Calculated properties

compound	symmetry	system	functional	remark	result
zinc oxide(11-20) slab	-	terminated by ZnO over ZnO	r2SCAN meta-GGA	-	vertical relaxation of surface zinc (negative towards the centre of the slab) -0.23 Å; vertical relaxation of surface oxygen (negative towards the centre of the slab) 0.00 Å
Fe3Sn	I4/mmm, No. 139	-	r2SCAN meta-GGA	-	CIE L* 75; CIELAB a* (+ red, − green) 4; CIELAB b* (+ yellow, − blue) -2; metric chroma C*ab 5
Fe2ZnAl(100) slab	I-4m2, No. 119	3.6 Å film	HSE06 hybrid DFT	-	vacuum work function 3.80 eV
La2NiGe3	Pmm2	-	r2SCAN meta-GGA	-	E_form -0.84 eV per atom
Cs2HF	R-3m, No. 166	-	r2SCAN+rVV10	-	mean Cs Bader volume 38.4 Å³; mean H Bader volume 18.8 Å³; mean F Bader volume 17.9 Å³
Ce4IrBr5	C2/m	-	r2SCAN+U	-	n(Br 4p) per atom summed over filled states 5.4; centroid of the occupied Br 4p PDOS (EF = 0) -5.44 eV
Pt2Si(112) (ThH2 type) with a RuAl(110) overlayer	-	-	r2SCAN+rVV10	this method failed its lab check	work of interfacial separation per unit area 3.75 J/m^2; adhesion energy Wad (capped at twice the metal's surface energy) 3.75 J/m^2; θc 67 °
LaTaN3	C2/m, No. 12	-	r2SCAN meta-GGA	-	me* 0.65 m0
SrCuSi2	P21/m, No. 11	-	r2SCAN meta-GGA	-	real dielectric function ε1(633 nm) 3.6; ε″(633 nm) 13
LaRhAl6	P4/mmm, No. 123	-	r2SCAN meta-GGA	-	absorption cross section per unit volume of a small sphere in water from 400 to 700 nm 14 μm²/μm³; absorption cross section per unit volume of a small sphere in water from 700 to 1350 nm 5.2 μm²/μm³
Ba2Au2In	Cmmm, No. 65	-	r2SCAN meta-GGA	-	reflectance at a wavelength of 450 nm 50 %; reflectance at a wavelength of 550 nm 38 %; reflectance at a wavelength of 633 nm 44 %; reflectance at a wavelength of 650 nm 46 %
interface between Pt3Ir and amorphous HfO2	-	-	r2SCAN meta-GGA	a learned potential made the glass; this method failed a lab check: effective work function on HfO₂	effective work function 5.00 eV